DFT results

[GGA-PBEsol] cadmium zinc sulfide (Cd₂Zn₅S₇) (No. 160): unit-cell volume (hexagonal axes) = 870.6 Å³, number of atoms in the cell = 42
[SevenNet-0 (machine-learned potential)] lanthanum niobium selenide (LaNbSe₄) (No. 15): unit-cell volume (Z = 4) = 656.8 Å³
[LAK] intermetallic Co₂Al₅ (No. 194): unit-cell volume (Z = 4) = 383.9 Å³
[r²SCAN] lanthanum manganese nickel carbide (LaMnNiC₂) (No. 119): unit-cell volume = 124.1 Å³, number of atoms in the cell = 10
[vdW-DF2] Zn₃Te₂Se (No. 71): unit-cell volume = 309.1 Å³, number of atoms in the cell = 12
[GGA-PBEsol] La2GdAl3Te6 (P1): unit-cell volume = 328.6 Å³, number of atoms in the cell = 12, volume per atom = 27.38 Å³
[HSE] strontium cadmium silicide (SrCdSi) (No. 194): unit-cell volume (Z = 2) = 160.1 Å³
[r2SCAN+rVV10] copper selenide (Cu₂Se) (No. 58): unit-cell volume (12 atoms) = 196.2 Å³
[HSE] Ga5N2Sb3 (R3m): unit-cell volume (hexagonal axes, Z = 3) = 641.8 Å³
[r²SCAN] intermetallic TaW₄ (No. 139): unit-cell volume = 162.5 Å³, number of formula units Z = 2, volume per atom = 16.25 Å³
[r2SCAN+U] gadolinium copper oxide (GdCuO₃) (No. 167): unit-cell volume (hexagonal axes, Z = 6) = 326.4 Å³
[r²SCAN] Al₃NP₂ (No. 156): unit-cell volume (6 atoms) = 101.1 Å³
[GGA-PBEsol] Zn6S5Te (P3m1): unit-cell volume (Z = 1) = 246.9 Å³
[CHGNet 0.3.0 (machine-learned potential)] intermetallic ScNb₃ (No. 194): unit-cell volume = 156.4 Å³, number of formula units Z = 2, volume per atom = 19.56 Å³
[PET-MAD-S 1.6+D3(BJ) (machine-learned potential)] AgH4GaO4 (P2/m): unit-cell volume (Z = 1) = 90.19 Å³
[GGA-PBEsol] gallium aluminum nitride (GaAl₂N₃) (No. 164): unit-cell volume (6 atoms) = 52.04 Å³